Computed values

According to r²SCAN, Ir4Pt in No. 87 has an absorption of a small sphere in water (400 to 700 nm) of 7.3 μm²/μm³ and an absorption of a small sphere in water (700 to 1350 nm) of 1.7 μm²/μm³.